The point defect V(N) in chalcopyrite BeSiN2 (growth conditions most conducive to defect formation) was studied in r2SCAN with HSE06 band edges, where its charge-state +3 formation energy (E_F at the VB maximum) equals -2.75 eV, its charge-state +2 formation energy (E_F at the VB maximum) equals -1.90 eV, its charge-state +1 formation energy (E_F at the VB maximum) equals -1.02 eV, its charge-state 0 formation energy (E_F at the VB maximum) equals 3.62 eV and its charge-state -1 formation energy (E_F at the VB maximum) equals 8.72 eV. tetragonal Zn2GeS4 (I-4) was studied in HSE06, where its HSE06 minimum same-k energy spacing from the lowest conduction band to the next near the conduction band minimum (up to 5 eV) equals 0.78 eV. Within r2SCAN+rVV10, cubic Cu(100) on top of tetragonal SnO(001) is found to have a smallest cross-interface atomic separation of 2.44 Å and an interfacial dipole energy of 0.610 eV. Within r2SCAN+rVV10, hexagonal Co(0001) on top of tetragonal InGaAs2(100) [zincblende (110)] is found to have a smallest cross-interface atomic separation of 2.38 Å and an interfacial dipole energy of 0.741 eV. Within HSE06, the (V(O)–V(O)) defect complex in anatase (TiO2) is found to have an E_bind (positive if bound) for (V(O)-V(O))[+4] from V(O)[+2] + V(O)[+2] of -0.19 eV. Within TM, a (001) film of Hf2CoNi6 (about 12 Å thick (on the ordered crystal's own axes), with Pd for the outermost Ni) is found to have a magnetic moment per atom of 0.2 μB/atom. Mg2FeAsO6 (R3) (at 300 K) was studied in r2SCAN+U, where its cutoff frequency for 50% of the phonon heat transport equals 96 1/cm and its cutoff frequency for 90% of the phonon heat transport equals 189 1/cm. Within HSE06, the (C(O)–Sr(Hf)) defect complex in monoclinic HfO2 (remark: shallow levels aren't counted) is found to have a min. stable charge state of -4 e. Within HSE06, BaNa2GeSSe3 (Cmm2) is found to have a theoretical VBM–CBM gap of 2.8 eV. rhombohedral PSeCl (R3m) was studied in DD-PBE0, where its theoretical VBM–CBM gap equals 1.2 eV. rhombohedral Zr2VMn3 (R-3m) was studied in r²SCAN, where its minimum V–Mn interatomic distance equals 2.55 Å and its minimum Zr–Mn interatomic distance equals 2.99 Å. Within r²SCAN, YbAu2In (Fm-3m) is found to have an average interband dielectric loss factor ε″ over the 800–2500 nm band of 72. A (102) slab of tetragonal AgZn2GaSe4 (I-42m) was studied in RPBE (remark: relaxed again to a volume 9% larger than its try's), where its C adsorption energy (RPBE) equals 4.57 eV. Within PET-MAD-S 1.6+D3(BJ) (machine-learned potential), cubic ordered ZnS0.25Se0.75 (P-43m) (under 4 GPa pressure) is found to have a cell volume per atom of 20 Å3/atom. Within r²SCAN, tetragonal CsNa2NbO4 (I-42m) is found to have an average electron effective mass of 0.63 m_0. 33R-SiC (temperature: 300 K) was studied in r²SCAN, where its cutoff frequency for 50% of the phonon heat transport equals 186 1/cm and its cutoff frequency for 90% of the phonon heat transport equals 361 1/cm. tetragonal HfZr2Ru3 (P4/mmm) ([001] axis strained by -4.5%, remaining dimensions unchanged) was studied in PBEsol, where its lowest ω_opt(Γ) (< 0 if imaginary) equals 82.91 1/cm. Within r²SCAN, orthorhombic CaMnTi2N4 (Cmcm) is found to have a (ρλ)_max (worst transport axis) of 57.3 ×10⁻¹⁶ Ω m². Within DD-RSH-CAM, Si on Sb's site in BaSb2F12 (P-1) (remark: further charges may be stable) is found to have a (0/-1) level relative to the valence band maximum of 5.47 eV and a (0/-1) level's depth below the conduction band minimum of 6.22 eV. V4MnFe (C2/m) was studied in r²SCAN (remark: metallic, and in good metals electrons carry most of the heat), where its K/G equals 1.26, its compressional wave velocity equals 5.59 km s⁻¹, its shear wave velocity equals 3.47 km s⁻¹, its average sound speed v_avg equals 3.83 km s⁻¹, its Debye temp. equals 487 K and its minimum phonon thermal conductivity equals 1.3 W/m-K. A random alloy of Fe0.75Ni0.25MoO4 (P2/c) was studied in r2SCAN+U, where its cell volume per atom equals 11 Å3/atom. HfV2N (Cmmm) (on the lattice of HfTi2N) was studied in PBEsol, where its DOS near E_F (about ±0.2 eV) equals 1.094 states/eV per atom, its ⟨v_F⟩ equals 2.137 10⁵ m/s, its near-E_F spin polarization equals 8.62 % and its largest atomic spin magnetic moment equals 0.274 μ_B. orthorhombic Ba3Pd3Zn (Cmcm) was studied in r²SCAN, where its ε_2 at 0.5 eV excluding the intraband (Drude) term equals 66, its ε_2 at 0.75 eV excluding the intraband (Drude) term equals 36, its ε_2 at 1 eV excluding the intraband (Drude) term equals 25, its ε_2 at 1.25 eV excluding the intraband (Drude) term equals 19, its ε_2 at 1.5 eV excluding the intraband (Drude) term equals 16 and its ε_2 at 2 eV excluding the intraband (Drude) term equals 11. Within HSE06, tetragonal CsRbK2Ca4Sb4 (I4mm) is found to have a theoretical VBM–CBM gap of 2.1 eV. Within r²SCAN, hexagonal NiAuS2 (P63/mmc) is found to have a S NQCC (absolute value) of 2.77 MHz and a highest zero-field quadrupole resonance frequency of the S nuclei of 1.39 MHz. triclinic Nb2TiSnS8 (P-1) was studied in r2SCAN+D3(BJ), where its theoretical VBM–CBM gap equals 0.0 eV. cubic RhIrZnSn (F-43m) was studied in r²SCAN (remark: elastically unstable), where its theoretical density equals 13.2 g/cm³. Within HSE06 with spin–orbit coupling, holes in SiS2-type BeCl2 is found to have a Seebeck coefficient α for a doping density of 1e+18/cm³ at 900 K of 824 μV K⁻¹, a Seebeck coefficient α for a doping density of 1e+19/cm³ at 900 K of 626 μV K⁻¹, a Seebeck coefficient α for a doping density of 1e+20/cm³ at 900 K of 428 μV K⁻¹ and a Seebeck coefficient α for a doping density of 1e+21/cm³ at 900 K of 232 μV K⁻¹. tetragonal Ti2NbBi (P4/mmm) was studied in MS-B86bl, where its ΔE_f equals -0.2 eV atom⁻¹. Within r²SCAN, Sc4Ag2ZnIn (R-3m) is found to have a g(E_F) of 0.66 per eV per atom. tetragonal Ca2Ni3ZnGe4 (P-4m2) was studied in r²SCAN, where its small-sphere absorption in water over the 400–700 nm range equals 26 μm²/μm³ and its small-sphere absorption in water over the 700–1350 nm range equals 5.8 μm²/μm³. Within r2SCAN shifted to the HSE06 gap, monoclinic Sr4WN4Cl2 (P21/m) is found to have a long-wavelength limit of the optical refractive index n_∞ of 2.02, a high-frequency dielectric constant of 4.09, a RI at 589 nm of 2.09, a Δn (long-wavelength limit) of 0.040, a Δn at 589 nm of 0.046 and a V-number of 19.